{"compound": "FeUCl6", "space_group": "No. 12", "method": "r2SCAN+U+rVV10", "abs(m_spin) on Fe (SOC) [μ_B]": 3.61, "abs(m_spin) on U (SOC) [μ_B]": 1.75, "total ms (with SOC) [μB per formula unit]": 2.11}